DFT results

Formula & Symmetry & System & Method & Cleavage energy [J/m²] \\
\hline
ordered W$_{0.75}$Mo$_{0.25}$S$_{1.75}$Se$_{0.25}$ & #6 & 2D sheet, thickness of 2 layers & r2SCAN+D3(BJ) & 0.47 \\
Ag$_{2}$TcBr$_{6}$ & #148 & 2D sheet, thickness of 2 layers & r2SCAN+rVV10 & 0.29 \\